* AlCoLa (#57): r2SCAN energy above hull (E_hull) 107 meV per atom, E_coh 4.34 eV atom⁻¹, electronic density of states at the Fermi level N(E_F) 0.59 per eV per atom, Sommerfeld parameter γ from the bare DOS at E_F 4.20 mJ/(mol K²), calculated density 6.23 g/cm³
* ZnO3H4 (P1): a learned potential, harmonic, at constant volume, without any electrons' part, on a structure that the potential relaxed and DFT didn't harmonic vibrational heat capacity at T = 298 K using a machine-learning force field (MLFF) 103.2 J/(mol K)
* NiDySb2 (#129): PBEsol+DMFT electronic specific heat coefficient 6.736 mJ/(mol K²)
* Ca2V2N3 (C2/m), on the lattice of Ca2Fe2N3: PBEsol+DMFT electronic specific heat coefficient 6.230 mJ/(mol K²)